Calculated properties

formula  symmetry  method  result
CsRbPbF6  P312  r²SCAN shifted to the HSE06 gap  ordinary refractive index at 589 nm 1.44; refractive index nc at 589 nm 1.43
K2CdPb  Cmcm  HSE06+SOC  intrinsic electron or hole concentration at 300 K 4.5e+16 cm^-3; intrinsic electron or hole concentration at 600 K 4.7e+18 cm^-3; intrinsic electron or hole concentration at 900 K 2.9e+19 cm^-3
V2Fe2Co2GeSi  P-4m2, No. 115  r2SCAN  compression modulus 230 GPa
BaMgPt2Zn  I-4m2, No. 119  r2SCAN  number of electrons in occupied 5p states per Ba atom 6.0; Ba 5p-band center vs. EF (occupied states) -13.43 eV; number of electrons in occupied 5d states per Pt atom 9.5; Pt 5d-band center vs. EF (occupied states) -3.05 eV; number of electrons in occupied 3d states per Zn atom 10; Zn 3d-band center vs. EF (occupied states) -7.20 eV